r²SCAN run on Ru₃PtGa₄ [Pmmm, orthorhombic] finished: elastic constant C44 = 113 GPa, elastic constant C55 = 93.5 GPa, elastic constant C66 = 107 GPa
r2SCAN+rVV10 run on tetragonal MgH₂ (100) with a cubic MgSe₂ (100) overlayer finished: work of separation per unit area = 0.72 J m⁻², shortest nearest-neighbor distance across the interface = 1.98 Å, interfacial dipole shift = 0.60 eV